## ThSe2 (Fm-3m)
r2SCAN, quasi-harmonic to first order, at constant pressure results
r2SCAN isobaric heat capacity at room temperature: 73.8 J/(mol K)

## CsCu5S3 (Pmma)
r2SCAN, quasi-harmonic to first order, at constant pressure, with the electrons' part, if any results
r2SCAN isobaric heat capacity at room temperature: 221.4 J/(mol K)

## NaSnN (P63mc)
r2SCAN+rVV10, quasi-harmonic to first order, at constant pressure results
r2SCAN isobaric heat capacity at room temperature: 65.1 J/(mol K)

## orthorhombic HfP2 (Pnma)
r2SCAN+rVV10, quasi-harmonic to first order, at constant pressure, with the electrons' part, if any results
r2SCAN isobaric heat capacity at room temperature: 67.5 J/(mol K)

## 2H-LiNbS2
r2SCAN, quasi-harmonic to first order, at constant pressure results
r2SCAN isobaric heat capacity at room temperature: 87.2 J/(mol K)

## tetragonal Co4BeGaSi2 (P4/mmm)
r2SCAN, quasi-harmonic to first order, at constant pressure, with the electrons' part, if any results
r2SCAN isobaric heat capacity at room temperature: 176.8 J/(mol K)

## orthorhombic IrSbS (Pca21)
r2SCAN, quasi-harmonic to first order, at constant pressure, with the electrons' part, if any results
r2SCAN isobaric heat capacity at room temperature: 68.4 J/(mol K)

## DyGa2 (P6/mmm)
r2SCAN, quasi-harmonic to first order, at constant pressure, with the electrons' part, if any results
r2SCAN isobaric heat capacity at room temperature: 73.5 J/(mol K)

## hexagonal KNbS2 (P63/mmc)
r2SCAN, quasi-harmonic to first order, at constant pressure results
r2SCAN isobaric heat capacity at room temperature: 90.0 J/(mol K)

## epsilon-Ag3Sn (Pmmn)
r2SCAN, quasi-harmonic to first order, at constant pressure, with the electrons' part, if any results
r2SCAN isobaric heat capacity at room temperature: 104.8 J/(mol K)

## tetragonal Na2ZnSiSe4 (I-42m)
r2SCAN+rVV10, quasi-harmonic to first order, at constant pressure results
r2SCAN isobaric heat capacity at room temperature: 194.4 J/(mol K)

## cubic NaLiF2 (Fd-3m)
r2SCAN, quasi-harmonic to first order, at constant pressure, with the electrons' part, if any results
r2SCAN isobaric heat capacity at room temperature: 93.2 J/(mol K)

## tetragonal MgRuSb (P4/nmm)
r2SCAN, quasi-harmonic to first order, at constant pressure, with the electrons' part, if any results
r2SCAN isobaric heat capacity at room temperature: 72.0 J/(mol K)

## rhombohedral NaLaS2 (R-3m)
r2SCAN, quasi-harmonic to first order, at constant pressure, with the electrons' part, if any results
r2SCAN isobaric heat capacity at room temperature: 96.8 J/(mol K)

## monoclinic Ga3Al2SiSb4 (C2)
r2SCAN, quasi-harmonic to first order, at constant pressure, with the electrons' part, if any results
r2SCAN isobaric heat capacity at room temperature: 235 J/(mol K)

## dolomite-type BaSn(BO3)2
r2SCAN, quasi-harmonic to first order, at constant pressure results
r2SCAN isobaric heat capacity at room temperature: 162 J/(mol K)